Simulation summary

CuAu-ordered GaAlAs2 in P-4m2 / HSE06 / largest principal value of the lattice thermal conductivity tensor at room temperature (HSE06, phonon BTE) 44.85 W/mK
tetragonal MgHgS2 in P-4m2, temperature: 300 / HSE06 / largest principal value of the lattice thermal conductivity tensor at room temperature (HSE06, phonon BTE) 4.11 W/mK / mean lattice contribution to the thermal conductivity at room temperature with all elements monoisotopic (Boltzmann equation, HSE06) 3.54 W/mK / fractional four-phonon scattering rate Γ_4/Γ_tot of heat-carrying phonons at room temperature from the HSE06 Boltzmann transport equation (BTE) 26.7 % / mean free path above which phonons carry half of the heat at room temperature (Boltzmann transport, HSE06) 13.7 nm / lattice contribution to the a-axis thermal conductivity at room temperature (HSE06 + BTE) 4.11 W/mK / lattice contribution to the thermal conductivity along b at room temperature (Boltzmann transport, HSE06 hybrid functional) 4.11 W/mK
zircon-type NbBO4, temperature: 300 / HSE06 / largest principal value of the lattice thermal conductivity tensor at room temperature (HSE06, phonon BTE) 49.60 W/mK / mean lattice contribution to the thermal conductivity at room temperature with all elements monoisotopic (Boltzmann equation, HSE06) 40.75 W/mK / fractional four-phonon scattering rate Γ_4/Γ_tot of heat-carrying phonons at room temperature from the HSE06 Boltzmann transport equation (BTE) 2.4 % / mean free path above which phonons carry half of the heat at room temperature (Boltzmann transport, HSE06) 110.1 nm / lattice contribution to the a-axis thermal conductivity at room temperature (HSE06 + BTE) 36.03 W/mK / lattice contribution to the thermal conductivity along b at room temperature (Boltzmann transport, HSE06 hybrid functional) 36.03 W/mK
rhombohedral MgNiO2 in R-3m, temperature: 300 / HSE06 (remark: without scattering by spins) / largest principal value of the lattice thermal conductivity tensor at room temperature (HSE06, phonon BTE) 26.07 W/mK / mean lattice contribution to the thermal conductivity at room temperature with all elements monoisotopic (Boltzmann equation, HSE06) 25.90 W/mK / lattice contribution to the a-axis thermal conductivity at room temperature (HSE06 + BTE) 26.07 W/mK / lattice contribution to the thermal conductivity along b at room temperature (Boltzmann transport, HSE06 hybrid functional) 26.07 W/mK / κ_L along c at room temperature (HSE06, phonon BTE) 21.54 W/mK
MgCdGe2P4 in I-4 / HSE06 / largest principal value of the lattice thermal conductivity tensor at room temperature (HSE06, phonon BTE) 14.79 W/mK
ilmenite-type MgGeO3 in R-3 / HSE06 / largest principal value of the lattice thermal conductivity tensor at room temperature (HSE06, phonon BTE) 17.60 W/mK
alpha-B in R-3m, temperature: 300 / HSE06 / largest principal value of the lattice thermal conductivity tensor at room temperature (HSE06, phonon BTE) 195.85 W/mK / mean lattice contribution to the thermal conductivity at room temperature with all elements monoisotopic (Boltzmann equation, HSE06) 163.49 W/mK / fractional four-phonon scattering rate Γ_4/Γ_tot of heat-carrying phonons at room temperature from the HSE06 Boltzmann transport equation (BTE) 1.2 % / mean free path above which phonons carry half of the heat at room temperature (Boltzmann transport, HSE06) 309.5 nm / lattice contribution to the a-axis thermal conductivity at room temperature (HSE06 + BTE) 107.80 W/mK / lattice contribution to the thermal conductivity along b at room temperature (Boltzmann transport, HSE06 hybrid functional) 107.80 W/mK; vs experiment: B (phase not stated): thermal conductivity = 27 W/(m K) (300 K)
monoclinic Si3As4 in P21/m, temperature: 300 / HSE06 / largest principal value of the lattice thermal conductivity tensor at room temperature (HSE06, phonon BTE) 32.82 W/mK / mean lattice contribution to the thermal conductivity at room temperature with all elements monoisotopic (Boltzmann equation, HSE06) 14.75 W/mK / fractional four-phonon scattering rate Γ_4/Γ_tot of heat-carrying phonons at room temperature from the HSE06 Boltzmann transport equation (BTE) 8.9 % / mean free path above which phonons carry half of the heat at room temperature (Boltzmann transport, HSE06) 129.6 nm / lattice contribution to the a-axis thermal conductivity at room temperature (HSE06 + BTE) 7.72 W/mK / lattice contribution to the thermal conductivity along b at room temperature (Boltzmann transport, HSE06 hybrid functional) 32.82 W/mK
Sr2Ta2O7 in Fd-3m / HSE06 / largest principal value of the lattice thermal conductivity tensor at room temperature (HSE06, phonon BTE) 4.74 W/mK